Calculations on M'-LuTaO4 in P2/c, No. 13 ((010) plane strained biaxially by -1.5%) with SCAN yield a calculated direct band gap of 4.878 eV. Calculations on PbBiVO5 in P-1 (-1.5% uniaxial strain along [001]) with M06-SX yield a calculated direct band gap of 4.494 eV. With SOGGA, we obtain for InGeS3 in C2/m, No. 12 (pressurized to 1.5 GPa) a calculated direct band gap of 0.892 eV. With HSE06, we obtain for SrBi2HfO6 in R3, No. 146 (pressurized to 6 GPa) a calculated direct band gap of 4.250 eV. In experiments on unstrained MoSe2 (2H, P63/mmc), the smallest direct gap is 1.6 eV. With LAK, we obtain for 3R-MoSe2 in R3m (+1% uniaxial strain along [0001]) a calculated direct band gap of 1.731 eV. With r2SCANh+SOC, we obtain for Sn2PbSSeTe in I4mm, No. 107 a calculated direct band gap of 0.334 eV. As measured, unstrained CdS (zincblende, F-43m) has a band gap of 2.4 eV (300 K, direct). With GLLB-SC, we obtain for zinc-blende CdS in F-43m (+2% uniaxial strain along [110], other dimensions held) a calculated direct band gap of 2.196 eV. As measured, unstrained InSe (layered) has a smallest direct gap of 1.42 eV (optical). With LDA, we obtain for InSe in C2/m (+2% uniaxial strain along [100], other dimensions held) a calculated direct band gap of 1.083 eV.